Q: What does DFT (r2SCAN) give for NbPt5Cu (space group P4/mmm)?
A: The unit cell volume is 109.8 Å³ and the number of atoms in the cell is 7.

Task: estimate the SevenNet-0 (machine-learned potential) result for RbSO2F (space group P21/m).
Answer: unit-cell volume 212.8 Å³ and number of formula units Z 2

Task: estimate the DFT (r2SCAN) result for ZrTaC2 (space group P4mm).
Answer: unit-cell volume (Z = 3) 144.0 Å³

Q: What does DFT (PBEsol) give for K2Pb2Ge2O7 (space group P-3)?
A: The volume of the conventional unit cell is 229.3 Å³ and the number of formula units Z is 1.

Q: What does DFT (r2SCAN) give for Mn2Ni3RuGa2 (space group R3m)?
A: The volume of the unit cell (hexagonal axes) is 299.8 Å³, the number of formula units Z is 3 and the volume per atom is 12.49 Å³.

Q: What does r2SCAN+rVV10 give for K2PbSnCl6 (space group P21/c)?
A: The conventional cell volume (Z = 2) is 603.4 Å³.

Q: What does WC give for PdPtH6 (space group R-3)?
A: The unit-cell volume (hexagonal axes, Z = 3) is 189.6 Å³.

Task: estimate the HSE12 result for delafossite AgAlO2 (space group R-3m).
Answer: unit-cell volume (hexagonal axes) 131.3 Å³ and number of atoms in the cell 12

Task: estimate the DFT (r2SCAN) result for Lu3S4 (space group I4/mmm).
Answer: volume of the unit cell (14 atoms) 305.3 Å³ and volume per atom 21.81 Å³

Q: What does hybrid DFT (HSE06) give for Li2ZnSiS4 (space group I-4)?
A: The unit-cell volume is 311.4 Å³ and the number of formula units Z is 2.

Task: estimate the DFT (r2SCAN) result for Ba2AgTaO5 (space group Cmcm).
Answer: volume of the unit cell 584.3 Å³, number of formula units Z 4 and volume per atom 16.23 Å³

Task: estimate the DFT (r2SCAN) result for Ir2Al3 (space group P-4c2).
Answer: conventional cell volume 302.8 Å³, number of formula units Z 4 and volume per atom 15.14 Å³

Task: estimate the PBE+D3 result for CsPbIBr2 (space group P4/mmm).
Answer: unit cell volume (5 atoms) 223.6 Å³ and volume per atom 44.71 Å³

Q: What does SOGGA11 give for LaYS2 (space group P4/mmm)?
A: The unit-cell volume (Z = 1) is 90.11 Å³.

Q: What does PET-OMAD-S (machine-learned potential) give for ZrTiAs (space group I4/mmm)?
A: The conventional cell volume is 206.6 Å³ and the number of atoms in the cell is 12.

Task: estimate the DFT (r2SCAN) result for TiCoB2 (space group P21/c).
Answer: volume of the conventional unit cell (Z = 4) 145.4 Å³